When U4Ir7Be6 intermetallic in Im-3m is calculated with DFT-r2SCAN, the bulk modulus K is 155 GPa.